Simulation summary

Ca2MgO3 (P-3m1) was studied in DFT-HSE06, where its total spin moment equals 0.00 μB per formula unit.